{"compound": "NiMn2N3", "space_group": "Immm", "method": "r²SCAN", "average volume per atom [Å^3/atom]": 8.9}
{"compound": "YPdAg", "space_group": "Cmcm", "system": "spin polarisation off", "method": "r²SCAN", "computed electronic band gap [eV]": 0.00}
{"compound": "Ca2Pt4ZnSi3", "space_group": "P-4m2", "system": "neutral Ca-on-Zn antisite, 40-atom cell, from the pure elements", "method": "WC", "remark": "doubtful: it includes the strain energy of another functional's geometry", "E_form [eV]": 0.42}
{"compound": "LiBa4B3N6", "space_group": "Im-3m", "method": "AK13", "hole effective mass (harmonic mean over directions) [m_e]": 0.971}
{"compound": "LiPF6", "space_group": "R-3", "method": "r²SCAN", "11 component of the elastic stiffness tensor in Voigt notation [GPa]": 45.0, "12 component of the elastic stiffness tensor in Voigt notation [GPa]": -0.5, "13 component of the elastic stiffness tensor in Voigt notation [GPa]": 18.0, "33 component of the elastic stiffness tensor in Voigt notation [GPa]": 71.5, "44 component of the elastic stiffness tensor in Voigt notation [GPa]": 26.7, "14 component of the elastic stiffness tensor in Voigt notation [GPa]": -6.2}
{"compound": "Na2FeC5N6H4O3", "space_group": "Pnnm", "system": "(001) in-plane biaxial strain of -2%", "method": "PET-MAD-S 1.6 (machine-learned potential)", "strain energy [meV per atom]": 1.219, "average in-plane stress (tensile positive) [GPa]": -0.749}
{"compound": "YAu3Ga2", "space_group": "C2/m", "method": "r²SCAN", "mean Bader charge on yttrium atoms [e]": 1.80, "mean Bader charge on gold atoms [e]": -0.80, "mean Bader charge on gallium atoms [e]": 0.30}
{"compound": "Ru2Co3Cu5", "space_group": "P-6m2", "system": "Fe-for-Ru substitution (FeRu), 16.7% Fe-doped", "method": "GGA-PBEsol", "density of states within about 0.4 eV of the Fermi energy [states/eV per atom]": 0.811, "spin polarization near the Fermi level [%]": -8.99, "total spin magnetic moment of the cell [μB]": 12.23, "largest on-site spin moment [μB]": 2.043}
{"compound": "Dy2Al3Si2", "space_group": "C2/m", "method": "r²SCAN", "remark": "metallic, and in good metals electrons carry most of the heat", "Wiedemann–Franz electronic thermal conductivity at 300 K [W/m-K]": 47, "Pugh's ratio B/G": 1.30, "speed of longitudinal sound waves [km s⁻¹]": 5.73, "shear-wave speed cs [km s⁻¹]": 3.53, "Debye-averaged speed of sound [km s⁻¹]": 3.89, "Debye characteristic temperature [K]": 436, "κ_min [W/m-K]": 1.0}
{"compound": "Ba4GaBi8", "space_group": "Pmm2", "method": "r2SCAN+rVV10", "worst-axis ρ0λ [×10⁻¹⁶ Ω m²]": 103}
{"compound": "C10H9F2N3O", "space_group": "P-1", "method": "r2SCAN+rVV10 shifted to the HSE06 gap", "refractive index in the long-wavelength limit": 1.72, "optical dielectric constant": 2.95, "optical constant n at 589 nm": 1.76, "Δn (long-wavelength limit)": 0.391, "Δn at 589 nm": 0.447, "Abbe coefficient": 24}
{"compound": "Hf4RhIr2", "space_group": "R-3m", "method": "r²SCAN", "reflection dip wavelength λ_dip [nm]": 440, "reflectance at the local minimum of the reflection spectrum [%]": 36}
{"compound": "HoPtGa", "space_group": "Pnma", "method": "r²SCAN", "mean Bader charge on holmium atoms [e]": 1.66, "mean Bader charge on platinum atoms [e]": -1.77, "mean Bader charge on gallium atoms [e]": 0.11}
{"compound": "CoNi4Al5", "space_group": "P3m1", "system": "-3.6% equibiaxial strain in (0001), other strain components zero", "method": "MACE-MPA-0 (machine-learned potential)", "strain energy [meV per atom]": 34.77, "average in-plane stress (tensile positive) [GPa]": -13.24}
{"compound": "HfTa3B4", "space_group": "Pmm2", "method": "r²SCAN", "unscreened free-electron (Drude) plasma energy [eV]": 4.05, "minimum Drude plasma frequency over polarization directions [eV]": 3.18, "lowest plasmon energy ħω_pl [eV]": 22.45, "solar absorptance of an opaque sample [%]": 46, "T_vis of a 10 nm film [%]": 26, "spectral extent of optical hyperbolicity [eV]": 0.00}
{"compound": "V2CTe2", "space_group": "R-3m", "method": "r2SCAN+rVV10", "Te-site Vzz [×10²¹ V/m²]": -26.0, "Te-site field-gradient asymmetry parameter": 0.00}
{"compound": "NiPd5", "space_group": "P-62m", "method": "r²SCAN", "density ρ [g cm⁻³]": 11.3}
{"compound": "BaCuS2", "space_group": "P4/nmm", "method": "r²SCAN", "R(450 nm) [%]": 16, "R(550 nm) [%]": 10, "R(633 nm) [%]": 16, "R(650 nm) [%]": 17}
{"compound": "BaLa2ZnS5", "space_group": "I4/mcm", "system": "Zr-for-La substitution (ZrLa)", "method": "r2SCAN with HSE06 band edges", "number of unpaired electrons in the +1 charge state": 0.00, "number of unpaired electrons in the 0 charge state": 1}
{"compound": "Ga2Se3", "space_group": "I4_1md", "method": "GW (G0W0@r2SCAN)", "computed electronic band gap [eV]": 3.33, "measured": "Ga2Se3 (β, Cc): band gap = 2.04 eV (77 K, indirect, electroabsorption)"}
{"compound": "Cu5ScO4", "space_group": "Pc", "method": "r²SCAN", "average volume per atom [Å^3/atom]": 11.5}
{"compound": "Dy5Ge3C", "space_group": "P6_3/mcm", "method": "r²SCAN", "Ge-site Vzz [×10²¹ V/m²]": 9.90, "Ge-site field-gradient asymmetry parameter": 0.20, "absolute value of the nuclear quadrupole coupling constant of germanium [MHz]": 46.9, "highest NQR transition frequency for Ge [MHz]": 7.80, "C-site Vzz [×10²¹ V/m²]": -1.19, "C-site field-gradient asymmetry parameter": 0.00}
{"compound": "HfCoPt2", "space_group": "I4/mmm", "method": "r²SCAN", "magnetic moment per atom [μ_B/atom]": 0.45}
{"compound": "Pt5SnP", "space_group": "P4/mmm", "method": "r²SCAN", "shear modulus [GPa]": 41.5, "elastic modulus (E) [GPa]": 117, "transverse contraction ratio": 0.41, "density ρ [g cm⁻³]": 16.8, "hydrostatic bulk modulus [GPa]": 219, "universal anisotropy index (5G_V/GR + KV/KR − 6)": 4.2}
{"compound": "stillwellite-type CaBPO5", "system": "(10-10)-oriented surface, top layer O (out of CaO), then O, P, Ca (out of CaO) and O", "method": "r²SCAN", "shift of the outer O atoms toward the vacuum, relative to the slab midplane [Å]": -0.23}
{"compound": "CsLi(NH2)2", "space_group": "P6_222", "method": "r²SCAN", "H-site Vzz [×10²¹ V/m²]": 3.91, "H-site field-gradient asymmetry parameter": 0.12, "absolute value of the nuclear quadrupole coupling constant of hydrogen [MHz]": 0.270, "highest NQR transition frequency for H [MHz]": 0.211}
{"compound": "Pr3WO6(BO3)", "space_group": "P6_3", "system": "neutral missing Pr atom (VPr), at the Pr-rich extreme", "method": "r²SCAN", "ΔEf without atomic relaxation [eV]": 15.92, "ΔM_tot (excluding 4f moments) [μB]": 1}
{"compound": "GeAsS", "space_group": "Pnna", "system": "H in an interstitial position (H_i)", "method": "DD-RSH-CAM", "E(+/-) - E_VBM [eV]": 2.01, "E_CBM - E(+/-) [eV]": 0.82}
{"compound": "NiGeSe3", "space_group": "C2/m", "system": "at 300 K", "method": "r2SCAN+rVV10", "lattice heat conductivity [W/m-K]": 7.8, "κL (isotopically pure) [W/m-K]": 8.2, "κL at 100 nm grain size [W/m-K]": 5.3, "lattice thermal diffusivity [mm²/s]": 4.7, "constant-volume heat capacity [MJ/(m³ K)]": 1.66, "heat-capacity-weighted anharmonic phonon linewidth as a percentage of frequency": 0.91}
{"compound": "V2WGe2", "space_group": "P4/mbm", "method": "PBEsol+DMFT", "computed electronic band gap [eV]": 0.00}
{"compound": "Cu2SnS3", "space_group": "Cmc2_1", "method": "r²SCAN", "Cu-site Vzz [×10²¹ V/m²]": 3.17, "Cu-site field-gradient asymmetry parameter": 0.10, "absolute value of the nuclear quadrupole coupling constant of copper [MHz]": 16.9, "highest NQR transition frequency for Cu [MHz]": 8.46, "Sn-site Vzz [×10²¹ V/m²]": -11.5, "Sn-site field-gradient asymmetry parameter": 0.72}
{"compound": "NixZn1−xWO4 (x = 0.625)", "space_group": "P2/c", "system": "random solid solution", "method": "HSE", "computed electronic band gap [eV]": 4.13}